Computed values

## Er5Sb3 [P6_3/mcm]
r2SCAN+rVV10 results
hull distance: 0.0 meV/atom
Fermi-level density of states: 0.67 per eV per atom
Sommerfeld parameter γ from the bare DOS at E_F: 12.64 mJ/(mol K²)
mass per unit volume: 9.58 g/cm3
total magnetization excluding 4f moments: 0.76 μB per formula unit
heat of formation with spin-orbit effects included: -1.066 eV per atom

## Fr2Am3O6 [C2/m]
r2SCAN results
hull distance: 0.0 meV/atom
Fermi-level density of states: 0.33 per eV per atom
Sommerfeld parameter γ from the bare DOS at E_F: 8.5 mJ/(mol K²)
mass per unit volume: 8.85 g/cm3
heat of formation with spin-orbit effects included: -2.722 eV per atom

## Ba2SeS [R-3m]
r2SCAN+rVV10 results
lattice vibrational entropy at 50 K: 25.6 J/(mol K)
lattice vibrational entropy at 100 K: 70.0 J/(mol K)
lattice vibrational entropy at 200 K: 130.4 J/(mol K)
lattice vibrational entropy at 298 K: 168.4 J/(mol K)
lattice vibrational entropy at 600 K: 237.2 J/(mol K)
lattice vibrational entropy at 1000 K: 288.0 J/(mol K)

## amorphous Al59P23Si18 oxide
r2SCAN+rVV10 results
remark: a learned potential made the glass
vibrational entropy at 300 K: 1.67 k_B per atom
zero-point energy: 99.1 meV/atom

## BaCa14Y [Amm2]
r2SCAN results
hull distance: 36 meV/atom
E_coh per atom: 2.17 eV per atom
Fermi-level density of states: 0.69 per eV per atom
Sommerfeld parameter γ from the bare DOS at E_F: 25.9 mJ/(mol K²)
mass per unit volume: 1.88 g/cm3

## Ba2AlZrS5 [Cmc2_1]
r2SCAN+rVV10 results
hull distance: 73 meV/atom
E_coh per atom: 5.26 eV per atom
Fermi-level density of states: 0.25 per eV per atom
Sommerfeld parameter γ from the bare DOS at E_F: 5.31 mJ/(mol K²)
mass per unit volume: 4.12 g/cm3

## lithium hydrogen selenite (LiHSeO3) [P2_12_12_1]
r2SCAN results
molar heat capacity at constant volume at 50 K: 22.8 J/(mol K)
molar heat capacity at constant volume at 100 K: 43.8 J/(mol K)
molar heat capacity at constant volume at 200 K: 76.2 J/(mol K)
molar heat capacity at constant volume at 298 K: 96.6 J/(mol K)
molar heat capacity at constant volume at 600 K: 124.2 J/(mol K)
molar heat capacity at constant volume at 1000 K: 136.2 J/(mol K)

## parkerite-type Pd3Bi2Se2
r2SCAN results
hull distance: 0.0 meV/atom
E_coh per atom: 3.51 eV per atom
Fermi-level density of states: 0.28 per eV per atom
Sommerfeld parameter γ from the bare DOS at E_F: 4.69 mJ/(mol K²)
mass per unit volume: 9.52 g/cm3
heat of formation with spin-orbit effects included: -0.345 eV per atom

## Ti4Sn [P2_1/m], double counting: fixed, bands: pbesol, kelvin: 600
PBEsol+DMFT at 600 K with a fixed double counting results
spectral weight on magnetic ions normalised to the total at the poorer edge of the DMFT energy gap, assigned 0 if there is no gap or a broad band sets it: 0.00 %
electronic heat capacity coefficient by DMFT: 26.65 mJ/(mol K²)

## Mg4PdAg5 [C2/m]
r2SCAN results
hull distance: 32 meV/atom
E_coh per atom: 2.78 eV per atom
Fermi-level density of states: 0.30 per eV per atom
Sommerfeld parameter γ from the bare DOS at E_F: 7.0 mJ/(mol K²)
mass per unit volume: 7.10 g/cm3

## LaTaCo [P4/nmm]
r2SCAN results
hull distance: 106 meV/atom
E_coh per atom: 5.57 eV per atom
Fermi-level density of states: 0.79 per eV per atom
Sommerfeld parameter γ from the bare DOS at E_F: 5.58 mJ/(mol K²)
mass per unit volume: 10.01 g/cm3
heat of formation with spin-orbit effects included: -0.038 eV per atom

## Ni3Cu2Ga8 [Cmmm]
r2SCAN results
hull distance: 47 meV/atom
E_coh per atom: 3.66 eV per atom
Fermi-level density of states: 0.35 per eV per atom
Sommerfeld parameter γ from the bare DOS at E_F: 10.8 mJ/(mol K²)
mass per unit volume: 7.68 g/cm3

## GdBiO4 [P21/c]
r2SCAN results
lattice vibrational entropy at 50 K: 11.4 J/(mol K)
lattice vibrational entropy at 100 K: 38.4 J/(mol K)
lattice vibrational entropy at 200 K: 92.4 J/(mol K)
lattice vibrational entropy at 298 K: 136.2 J/(mol K)
lattice vibrational entropy at 600 K: 229.2 J/(mol K)
lattice vibrational entropy at 1000 K: 302.4 J/(mol K)

## BaAgCu2Cl6 [P-1]
r2SCAN+U+rVV10 results
hull distance: 116 meV/atom
Fermi-level density of states: 0.42 per eV per atom
Sommerfeld parameter γ from the bare DOS at E_F: 9.9 mJ/(mol K²)
mass per unit volume: 3.68 g/cm3

## Ba12Cl5F19 [P-62m]
r2SCAN results
molar heat capacity at constant volume at 50 K: 274 J/(mol K)
molar heat capacity at constant volume at 100 K: 565 J/(mol K)
molar heat capacity at constant volume at 200 K: 781 J/(mol K)
molar heat capacity at constant volume at 298 K: 842 J/(mol K)
molar heat capacity at constant volume at 600 K: 882 J/(mol K)
molar heat capacity at constant volume at 1000 K: 893 J/(mol K)

## manganese tetraboride (MnB4) [Pnnm], uniaxial strain ε = +1.5% along [001]
PBEsol+DMFT results
electronic specific heat coefficient C_el/T: 10.490 mJ/(mol K²)

## MoFe14Ge [Cmmm]
r2SCAN results
hull distance: 59 meV/atom
E_coh per atom: 4.65 eV per atom
Fermi-level density of states: 0.62 per eV per atom
Sommerfeld parameter γ from the bare DOS at E_F: 23.2 mJ/(mol K²)
mass per unit volume: 8.18 g/cm3

## MoZr3Se6Te2 [P3m1], at 4.5 GPa
PBEsol+DMFT results
electronic specific heat coefficient C_el/T: 6.38 mJ/(mol K²)

## cubic Co2NbSn
r2SCAN results
hull distance: 95 meV/atom
E_coh per atom: 4.92 eV per atom
Fermi-level density of states: 0.35 per eV per atom
Sommerfeld parameter γ from the bare DOS at E_F: 3.28 mJ/(mol K²)
mass per unit volume: 9.36 g/cm3
heat of formation with spin-orbit effects included: -0.128 eV per atom
observed: density = 9.43 g/cm³ (AlCu2Mn type, X-ray density)

## Sc2MnSi2 [P4/mbm]
r2SCAN results
hull distance: 21 meV/atom
E_coh per atom: 4.86 eV per atom
Fermi-level density of states: 0.42 per eV per atom
Sommerfeld parameter γ from the bare DOS at E_F: 4.95 mJ/(mol K²)
mass per unit volume: 3.89 g/cm3

## erbium ruthenate (Er2Ru2O7) [Fd-3m]
r2SCAN results
lattice vibrational entropy at 50 K: 16 J/(mol K)
lattice vibrational entropy at 100 K: 55 J/(mol K)
lattice vibrational entropy at 200 K: 142 J/(mol K)
lattice vibrational entropy at 298 K: 218 J/(mol K)
lattice vibrational entropy at 600 K: 384 J/(mol K)
lattice vibrational entropy at 1000 K: 517 J/(mol K)

## PrIr2Ge2 [P4/nmm]
r2SCAN results
lattice vibrational entropy at 50 K: 23.0 J/(mol K)
lattice vibrational entropy at 100 K: 68.5 J/(mol K)
lattice vibrational entropy at 200 K: 139.0 J/(mol K)
lattice vibrational entropy at 298 K: 185.5 J/(mol K)
lattice vibrational entropy at 600 K: 270.5 J/(mol K)
lattice vibrational entropy at 1000 K: 333.5 J/(mol K)

## Rb6AgCl8 [R-3]
r2SCAN+rVV10 results
hull distance: 69 meV/atom
E_coh per atom: 3.15 eV per atom
Fermi-level density of states: 0.74 per eV per atom
Sommerfeld parameter γ from the bare DOS at E_F: 26.2 mJ/(mol K²)
mass per unit volume: 3.18 g/cm3

## La6Se5S [C2/m]
r2SCAN+rVV10 results
hull distance: 3 meV/atom
E_coh per atom: 5.80 eV per atom
Fermi-level density of states: 0.58 per eV per atom
Sommerfeld parameter γ from the bare DOS at E_F: 16.4 mJ/(mol K²)
mass per unit volume: 6.31 g/cm3